Calculated properties

| formula | space group | method | result |
|---|---|---|---|
| VPd2Au | P4/mmm | r²SCAN | V spin moment magnitude (with SOC) 1.63 Bohr magnetons |
| PaTiI6 | P-31m | r2SCAN+U+rVV10 | Pa spin moment magnitude (with SOC) 1.03 Bohr magnetons; Ti spin moment magnitude (with SOC) 1.60 Bohr magnetons |